Computed values

| Crystal | Symmetry | Case | Theory | Remark | Result |
|---|---|---|---|---|---|
| antiperovskite Sc3SnC | - | - | r2SCAN | - | highest phonon frequency 564 cm-1; mean phonon frequency 255 cm-1; Debye temperature of the mean phonon frequency 490 K; widest phonon gap 119 cm-1; zero point energy 47.5 meV/atom; isochoric specific heat at 298 K 0.405 J/(g K) |
| Sc0.108Y0.892N | Fm-3m | random substitutional alloy | r2SCAN | - | volume 14 Å³ per atom |
| TiH2 on SiGe(001) | - | - | r2SCAN with HSE06 band edges | this method failed its lab check | electron barrier 0.50 eV; hole barrier 0.53 eV |
| KTlH2Cl4 | I422 | - | r2SCAN | - | mean electron effective mass 0.62 electron masses |
| cubic PtGaSi | F-43m | - | PET-MAD-S 1.6 (machine-learned potential) | - | bulk modulus 129 GPa |
| cubic Mg6GeO8 | Fm-3m | Mg antisite on the Ge site | r2SCAN with HSE06 band edges | further charges may be stable | zero phonon line (electron capture at charge -1) 3.38 eV; relaxation energy (electron capture at charge -1) 1.22 eV; mean phonon energy (electron capture at charge -1) 67 meV; lower bound on the Huang Rhys factor (electron capture at charge -1) 18.3; classical barrier to nonradiative capture (electron capture at charge -1) 0.95 eV; emission peak if radiative (electron capture at charge -1) 2.15 eV |
| CrN | Cmcm | - | r2SCAN | - | quadrupole coupling size (N) 0.330 MHz; highest NQR line (N) 0.271 MHz |
| α-ThC2 | C2/c | - | r2SCAN | metallic, and in good metals electrons carry most of the heat | electronic thermal conductivity by Wiedemann Franz at 300 K 67 W/(m K); bulk over shear modulus 2.39; longitudinal sound speed 4.62 km/s; transverse sound speed 2.39 km/s; mean sound speed 2.68 km/s; Debye temperature 319 K; minimum lattice thermal conductivity 0.84 W/(m K) |
| TlPbPuBr6 | P-31c | - | r2SCAN+rVV10 | - | energy above hull 56 meV/atom; cohesive energy 3.39 eV/atom; density 5.54 g/cm³; formation energy with spin-orbit coupling -1.323 eV/atom |
| triclinic ScPSe2S2 | P-1 | - | r2SCAN+rVV10 | - | elastic constant (C45) 0.7 GPa; elastic constant (C46) -1.4 GPa; elastic constant (C56) 3.0 GPa |
| orthorhombic Sr2LaNbN4 | Pmn2_1 | - | r2SCAN | - | energy above hull 21 meV/atom; cohesive energy 5.47 eV/atom; density 4.94 g/cm³ |
| Rh4AgIn5 | P4/mmm | - | r2SCAN | - | formation energy -0.4 eV per atom |
| tetragonal La4CmN5 | I4 | - | r2SCAN | - | electron density of states mass 0.34 m_e; effective density of conduction states at 300 K 4.9e+18 per cm³; distance to the next conduction band of its spin 1.09 eV; hole mass 0.69 m_e; hole density of states mass 1.9 m_e; effective density of valence states at 300 K 6.6e+19 per cm³ |
| BaSrSn2Sb | Imm2 | - | r2SCAN+rVV10 | - | electrons per atom (filled shells, Sb 5s) 1.8; band centre from the Fermi level (filled shells, Sb 5s) -8.89 eV; electrons per atom (filled shells, Sb 5p) 4.3; band centre from the Fermi level (filled shells, Sb 5p) -1.89 eV |
| rhombohedral Li8CeO6 | R-3 | conduction-band electrons | r2SCAN + spin-orbit coupling | The electrons are so heavy that they may hop rather than move in bands, which the calculation assumes | Seebeck coefficient at 900 K (doping 1e+18 per cm³) -876 μV/K; Seebeck coefficient at 900 K (doping 1e+19 per cm³) -678 μV/K; Seebeck coefficient at 900 K (doping 1e+20 per cm³) -480 μV/K; Seebeck coefficient at 900 K (doping 1e+21 per cm³) -282 μV/K |
| LaFeWO6 | Pc | - | r2SCAN+U | - | electrons per atom (filled shells, W 5d) 2.9; band centre from the valence band top (filled shells, W 5d) -4.23 eV; electrons per atom (filled shells, O 2p) 4.9; band centre from the valence band top (filled shells, O 2p) -2.33 eV |